[r2SCAN, from the elastic constants] monoclinic Li3Hf9Ni3Pd5PtAl3Sn6 (No. 8): longitudinal sound velocity vl (polycrystalline average) = 4.79 km/s, transverse elastic wave velocity vt of the polycrystalline material = 2.70 km/s, θD from the elastic constants Cij = 338 K
[r2SCAN, from the elastic constants] Mg2Ti2KrF14 (P-1): longitudinal sound velocity vl (polycrystalline average) = 3.61 km/s, transverse elastic wave velocity vt of the polycrystalline material = 2.27 km/s, θD from the elastic constants Cij = 291 K